tetragonal Mn₂As (dimanganese arsenide) (space group P4/nmm, No. 129), (001) slab, Mn termination above As by r2SCAN → atom-projected moment m of the Mn atoms closest to the surface 4.18 μ_B
zinc-blende aluminum arsenide (space group F-43m, No. 216), Te replacing As neighboring Te replacing As by HSE06 (remark: the host may rearrange around Te_As–Te_As(0)) → total magnetic moment in charge state 0 0 μ_B
orthorhombic InPO₄ (indium phosphate) (space group Pnma, No. 62) by r2SCAN shifted to the HSE06 gap → n(0) 1.70, optical permittivity ε_opt 2.88, refractive index at a wavelength of 589 nm 1.71, birefringence Δn at long wavelengths 0.034, birefringence (λ = 589 nm) 0.035, V-number 62; vs experiment: InPO4 (orthorhombic, Cmcm): refractive index = 1.618 (middle principal value)
orthorhombic BaS₄Y₂ (space group Cmcm, No. 63) by r2SCAN+rVV10 → electron mass parallel to the a-axis 0.30 mₑ, electron effective mass along [010] 0.61 mₑ, effective mass of electrons along the crystallographic c axis 1.1 mₑ
IrSi(011) on top of rhombohedral InSe(0001) by r2SCAN+rVV10 with HSE06 band edges (remark: this method failed a lab check: a barrier's change between two metals on one substrate) → electron barrier height -0.198 eV, hole barrier height 1.32 eV
orthorhombic PTaTi (space group Pnma, No. 62) by r2SCAN → mean Ti Bader volume 10.9 Å³, mean Ta Bader volume 16.3 Å³, mean P Bader volume 18.9 Å³
monoclinic NbO₁₂P₂SSc (space group Cc, No. 9) by r2SCAN → energy above the ground-state hull 29 meV atom⁻¹, cohesive energy Ec 5.72 eV per atom, ρ 2.84 g cm⁻³
cubic Au₃Bi₄La₃ (space group I-43d, No. 220), Sn replacing Bi, in the growth limit that most favours this defect by r2SCAN+rVV10 with HSE06 band edges → formation energy (charge 0, Fermi level at VBM) 0.30 eV, formation energy (charge -1, Fermi level at VBM) 0.40 eV
rhombohedral CaGa₄NiPd₂ (space group R-3m, No. 166) by r2SCAN → real permittivity ε′ at 633 nm -3.0, imaginary part of the dielectric function at 633 nm 11
rhombohedral P₃STe₃Y₈ (space group R-3m, No. 166) by r2SCAN+rVV10 → computed VBM–CBM gap 0.00 eV
triclinic C₈H₁₆N₂O₃ (space group P-1, No. 2) by r2SCAN+SOC → hole-band spin splitting 0.00 meV, spin-splitting parameter α of the valence band 0.00 eV Å, conduction band spin-splitting energy 0.00 meV, spin-splitting strength α in the conduction band 0.00 eV Å
orthorhombic O₇SeY₃ (space group C222₁, No. 20) by r2SCAN → T_vis of a 10 nm film 90 %, width of the hyperbolic region 0.62 eV, mean interband ε″ (800–2500 nm) 0.15
monoclinic CdSeO₄·H₂O (space group P2₁/c, No. 14) by r2SCAN → G 19.1 GPa, modulus of elasticity 48.7 GPa, ν 0.27, ρ 4.35 g cm⁻³, bulk modulus under hydrostatic loading 31.8 GPa, universal elastic anisotropy index 1.5
TiCl3 (space group C2/c), (001) surface, ending in 3 Cl over 2 Ti, pattern: 1 of 2 that end so, from the bulk band edges by r2SCAN+U+rVV10 → surface electron affinity (EA) 4.94 eV
trigonal Cl₆MgScTl (space group P312, No. 149) by r2SCAN (remark: without LO-TO splitting) → ω_max(Γ) 332 cm-1
monoclinic InScSe₂ (space group Cm, No. 8) by MACE-MPA-0 (machine-learned potential) → atomic volume 26.0 Å³ per atom
rhombohedral Al₉BaSr₄ (space group R-3m, No. 166) by r2SCAN → electric field gradient Vzz at Ba -3.48 ×10²¹ V/m², asymmetry parameter of the electric field gradient at Ba 0.00, magnitude of e²qQ/h at the Ba site 19.9 MHz, Ba NQR frequency ν_NQR (highest line) 9.93 MHz
cubic HfO₂(111) with an InSb(111)A overlayer by r2SCAN+rVV10 with HSE06 band edges → VBM of InSb relative to HfO₂ 4.19 eV, CBM of InSb relative to HfO₂ -1.16 eV
(130)-oriented orthorhombic CaO₆Y₄ surface (space group Cmcm, No. 63) by r2SCAN → CH₄ adsorption energy ΔE_ads in the molecular state from r2SCAN -0.20 eV
Na2CaFeO4 (space group I-4) by r2SCAN+U shifted to the HSE06 gap → direct absorption onset at α = 1 μm⁻¹ 3.16 eV, computed absorption onset relative to the band gap 0.02 eV, direct absorption onset at α = 10 μm⁻¹ 3.29 eV, coefficient of direct absorption for 589 nm light 0.00 per μm, ideal solar cell efficiency η (thickness L = 0.5 μm, direct absorption) 3.0 %
chalcopyrite magnesium germanium phosphide by HSE06 → computed minimum direct band gap 2.129 eV; vs experiment: MgGeP2 (sphalerite, F-43m): band gap = 2.0 eV
TlBiSnS3 (space group P21/m) by r2SCAN+rVV10 → in-plane me* 0.23 mₑ, electron density-of-states effective mass 0.36 mₑ, CB effective density of states at 300 K 5.4e+18 cm⁻³, energy separation to the next conduction band 0.31 eV, hole effective mass 0.38 mₑ, in-plane mh* 0.29 mₑ
(11-21)-oriented trigonal CrO₆ScTe surface (space group P321, No. 150) by r2SCAN (remark: may be polar) → surface energy 1.38 J/m2
rhombohedral Al₃CrO₈Zn₂ (space group R-3m, No. 166), at a temperature of 300 K by r2SCAN+U → κ_lat 32 W/(m K), lattice thermal conductivity without isotope scattering 33 W/(m K), lattice thermal conductivity at a grain size of 100 nm 15 W/(m K), lattice component of thermal diffusivity 11 mm²/s, constant-volume heat capacity 2.96 MJ/(m³ K), anharmonic phonon linewidth as a percentage of phonon frequency (weighted by heat capacity) 0.75
(211)-oriented cubic ordered Mg₀.₇₅Zn₀.₂₅Se surface (space group P-43m, No. 215), half a layer of Mg₂Se₂ termination above MgZnSe₂, from the bulk band edges by HSE06 → surface electron affinity (EA) 4.02 eV
cubic RuSn (space group Pm-3m, No. 221) by r2SCAN → K0 192 GPa
(001)-oriented monoclinic GeKS₄Y surface (space group P2₁, No. 4), K termination above S, from the bulk band edges by r2SCAN+rVV10 → surface electron affinity (EA) 1.57 eV
tetragonal CoPt₂V (space group P4/mmm, No. 123) by r2SCAN → density of states at the Fermi level 0.69 per eV per atom
monoclinic ordered Ga₀.₇₅Al₀.₂₅N (space group Pm, No. 6), Bi replacing Al by the study of a defect in HSE06 (with r2SCAN's lattice and size correction) → depth of the defect donor level from the conduction band edge (HSE06 hybrid functional) 1.61 eV, HSE06 trap depth of the deepest defect level, relative to the nearest band edge 1.61 eV
Y2SnC (space group R-3m) by r2SCAN → ΔHf -0.71 eV per atom
cubic Li₂O (lithium oxide) (space group Fm-3m, No. 225), (110) slab, 14.6 Å slab by SCAN (remark: doubtful: it includes the strain energy of another functional's geometry) → surface energy 1.11 J/m2
monoclinic Mn₁₆Rh₁₅Si₁₆W (space group Cm, No. 8) by r2SCAN → site magnetic moment (max.) 3.76 μ_B, saturation magnetisation μ_0M_s 1.04 T, abs(P(EF)) 6 %, energy gain of the FM state over the most stable alternative spin configuration 4 meV per magnetic atom